Calculated properties

With r²SCAN+rVV10 with HSE06 band edges, we obtain for PbO on MgAl2Se4 a CBM of the top layer relative to the bottom layer of 1.49 eV.
With r²SCAN, we obtain for LiTiO(AsO₄) (lithium titanyl arsenate) in Pnma, no. 62 a frequency of the highest phonon mode of 997 1/cm, a highest zone-centre LO frequency of 997 1/cm, an average phonon frequency ⟨ω⟩ of 410 1/cm, a Debye temperature from the mean phonon frequency of 786 K, a largest gap in the vibrational density of states (VDOS) of 166 1/cm and a zero-point energy (ZPE) of 76.2 meV per atom.